Computed values

Y4Hf3ZrAs4 (C2/m); HISS; volume of the conventional unit cell 525.8 Å³; number of formula units Z 2; volume per atom 21.91 Å³
AgZn2AlO4 (I-42m); r2SCAN meta-GGA; volume of the conventional unit cell (Z = 2) 193.8 Å³; volume per atom 12.11 Å³
Cs2SnBrI5 (I4mm); PET-MAD-S 1.6 (machine-learned potential); volume of the conventional unit cell 786.0 Å³; number of atoms in the cell 18
1T-PdSe2 (P-3m1); HSE06 hybrid DFT; volume of the conventional unit cell 60.84 Å³; number of formula units Z 1; volume per atom 20.28 Å³
Fe2PtNi (Pmmm); EAM (force field); volume of the conventional unit cell 47.31 Å³; number of formula units Z 1; volume per atom 11.83 Å³
CdTaSb2 (P3m1); DFT (PBE); volume of the conventional unit cell (4 atoms) 124.4 Å³; volume per atom 31.09 Å³
Cu2ZnAlGa (Fmm2); r2SCAN meta-GGA; volume of the conventional unit cell (80 atoms) 1153 Å³; volume per atom 14.41 Å³
TiFeNi4Al2 (P4/mmm); r2SCAN meta-GGA; volume of the conventional unit cell 96.48 Å³; number of atoms in the cell 8; volume per atom 12.06 Å³
Ca2Pt3Rh (R-3m); HSE06 hybrid DFT; volume of the conventional unit cell (hexagonal axes) 330.0 Å³; number of atoms in the cell 18; volume per atom 18.34 Å³
GdNi2Si2 (I4/mmm); PET-OMat-S (machine-learned potential); volume of the conventional unit cell 151.9 Å³; number of atoms in the cell 10
BiCuS (P1); r2SCAN meta-GGA; volume of the conventional unit cell 143.4 Å³; number of atoms in the cell 6
ZrMoP (Pnma); r2SCAN meta-GGA; volume of the conventional unit cell (12 atoms) 192.8 Å³
NiAs-type RhBi (P63/mmc); r2SCAN meta-GGA; volume of the conventional unit cell (4 atoms) 84.20 Å³
Fe6Rh5Ir (Immm); r2SCAN meta-GGA; volume of the conventional unit cell (Z = 2) 322.6 Å³
NaMgAsO4 (I-4); MACE-MPA-0 (machine-learned potential); volume of the conventional unit cell (Z = 2) 223.9 Å³
LiCuInAlTe4 (I-4); PET-OMAD-S+D3(BJ) (machine-learned potential); volume of the conventional unit cell (Z = 2) 449.5 Å³; volume per atom 28.09 Å³